Calculated properties

r²SCAN with HSE06 band edges predicts that the K_Ba defect in BaZn2O3 (Immm) (remark: further charges may be stable) has a number of unpaired electrons in the 0 charge state of 1 and a number of unpaired electrons in the -1 charge state of 0.00. r²SCAN with HSE06 band edges predicts that the Al_Si defect in La2SiO5 (C2/c) has a number of unpaired electrons in the +1 charge state of 0.00, a number of unpaired electrons in the 0 charge state of 1 and a number of unpaired electrons in the -1 charge state of 0.00.